{"formula": "HfSnPtS₆", "sg": "No. 156", "xc": "r2SCAN+D3(BJ)", "unit-cell volume (9 atoms) [Å³]": 191.3}
{"formula": "Y₃ScSi₃", "sg": "No. 26", "xc": "DFT (r2SCAN)", "unit-cell volume [Å³]": 1254, "number of formula units Z": 8}
{"formula": "PtAu", "sg": "No. 6", "xc": "EAM (force field)", "cell volume (Z = 4) [Å³]": 136.5}
{"formula": "NiZr", "sg": "Pm-3m", "xc": "DFT (PBEsol)", "unit cell volume [Å³]": 31.75, "number of formula units Z": 1, "volume per atom [Å³]": 15.87}
{"formula": "K₂H₂S", "sg": "No. 15", "xc": "DFT-LDA", "cell volume (20 atoms) [Å³]": 369.1}
{"formula": "HfSiO4", "sg": "Cmmm", "xc": "DFT (PBEsol)", "unit cell volume [Å³]": 122.9, "number of formula units Z": 2, "volume per atom [Å³]": 10.24}
{"formula": "Ta₃Mo₂Rh", "sg": "No. 123", "xc": "SevenNet-l3i5 (machine-learned potential)", "unit cell volume (Z = 1) [Å³]": 100.1, "volume per atom [Å³]": 16.68}
{"formula": "cristobalite-type BAsO4", "sg": "I-4", "xc": "DFT (PBEsol)", "cell volume V (Z = 2) [Å³]": 138.4}
{"formula": "SnGeBi₄Se₈", "sg": "No. 160", "xc": "MACE-MPA-0 (machine-learned potential)", "unit cell volume (hexagonal axes, 42 atoms) [Å³]": 1346}
{"formula": "Na₂TiCl₄", "sg": "No. 55", "xc": "DFT (r2SCAN)", "volume of the unit cell [Å³]": 316.1, "number of formula units Z": 2}
{"formula": "AgLuAu₂F₆", "sg": "No. 2", "xc": "DFT (r2SCAN)", "unit cell volume [Å³]": 195.5, "number of atoms in the cell": 10}
{"formula": "smithsonite (zinc(II) carbonate)", "xc": "DFT (r2SCAN)", "cell volume (hexagonal axes) [Å³]": 280.5, "number of formula units Z": 6}
{"formula": "RbNa3Ag8", "sg": "R3m", "xc": "DFT (r2SCAN)", "conventional cell volume (hexagonal axes) [Å³]": 787.0, "number of formula units Z": 3, "volume per atom [Å³]": 21.86}
{"formula": "PrFeO₄", "sg": "No. 36", "xc": "DFT (r2SCAN)", "cell volume (Z = 4) [Å³]": 277.4, "volume per atom [Å³]": 11.56}
{"formula": "AuInMoS4", "sg": "P2", "xc": "r2SCAN+rVV10", "unit-cell volume [Å³]": 1188, "number of formula units Z": 8}
{"formula": "Mn₂CoGaN", "sg": "No. 123", "xc": "DFT (PBE)", "cell volume V (5 atoms) [Å³]": 53.83}